Within r2SCAN+rVV10 with HSE06 band edges, La₂SiO₅ (100) (P2₁/c) on a MgI₂ (0001) (P3̄m1) substrate is found to have a valence band offset (La₂SiO₅ relative to MgI₂) of 0.585 eV and a conduction band offset (La₂SiO₅ relative to MgI₂) of 2.69 eV. Within r2SCAN, a (121) slab of perovskite GdInO₃ is found to have a surface energy per unit area of 1.26 J/m². monoclinic Sc₂Nb in #12 was studied in r2SCAN, where its scandium 3d occupation number per atom equals 1.8, its occupied Sc 3d band centre relative to E_F equals -1.11 eV, its niobium 4d occupation number per atom equals 4.5 and its occupied Nb 4d band centre relative to E_F equals -1.46 eV. Within r2SCAN, LaWN3 in R3c is found to have a density of 9.34 g/cm3, a signed distance to the hull of all other phases (positive above) of -93 meV per atom and an atomization energy per atom of 6.47 eV atom⁻¹.